Ga2BAlN3As [Pm] by DFT-PBEsol => unit cell volume (Z = 1) 94.68 Å³, volume per atom 11.83 Å³
Al1 Li1 Se2 [Pmm2] by DFT-r2SCAN => cell volume V (Z = 1) 91.26 Å³
Ho12 Mn2 Pb3 [I4/mmm] by DFT-PBE => volume of the unit cell (34 atoms) 938.1 Å³
C1 Mo1 Ti1 [R3m] by DFT-PBEsol => unit-cell volume (hexagonal axes) 111.9 Å³, number of formula units Z 3
O8 Pb1 Sn3 [Pm] by DFT-r2SCAN => volume of the unit cell 145.3 Å³, number of atoms in the cell 12
Cd1 Li2 Se1 Sn1 Te3 [Cm] by DFT-r2SCAN => unit cell volume 498.2 Å³, number of formula units Z 2
Cr1 Ru3 [P6₃/mmc] by MS0 => unit cell volume (Z = 2) 103.2 Å³
C2 Ta1 Ti1 [R3̄m] by DFT-r2SCAN => cell volume (hexagonal axes, Z = 3) 127.7 Å³